Within r2SCAN, BaLaO₆I [P312, no. 149] is found to have a unit cell volume of 159.9 Å³ and a number of atoms in the cell of 9. ZnPt3O6 [Cmmm] was studied in r2SCAN+rVV10, where its unit cell volume equals 222.2 Å³ and its number of formula units Z equals 2.